[r²SCAN+U] MoOF2 in C2: shear modulus = 31 GPa, Young's modulus = 70 GPa
[r²SCAN+rVV10] Nb5Ge3C in P6_3/mcm: volume = 15.2 Å³/atom